Computed values

DFT-r2SCAN gives FeRh$_{2}$Se$_{4}$ in #8 a Drude plasma frequency of 0.79 eV, a root mean square (RMS) electron velocity on the Fermi surface of 1.48 ×10⁵ m/s, an electrical resistivity times electron MFP of 132 ×10⁻¹⁶ Ω m², a smallest intraband plasma frequency of 0.65 eV, a maximum Drude plasma frequency of 0.92 eV and a resistivity × MFP along the best axis of 95.7 ×10⁻¹⁶ Ω m².

DFT-r2SCAN gives Ca$_{2}$Cu$_{3}$Ga$_{5}$ in #115 a Drude plasma frequency of 5.29 eV, a root mean square (RMS) electron velocity on the Fermi surface of 7.91 ×10⁵ m/s, an electrical resistivity times electron MFP of 14.9 ×10⁻¹⁶ Ω m², a smallest intraband plasma frequency of 2.70 eV, a maximum Drude plasma frequency of 6.19 eV and a resistivity × MFP along the best axis of 11.1 ×10⁻¹⁶ Ω m².